DFT results

Task: estimate the r2SCAN+rVV10 result for rhombohedral Cd4TeS3 in R3m.
Answer: mh* (ab plane) 0.49 m_e

Task: estimate the r2SCAN+rVV10 result for cubic TiN(100) on hexagonal BeO(10-10) (remark: this method failed a lab check: work of separation).
Answer: work of separation 0.839 J m⁻²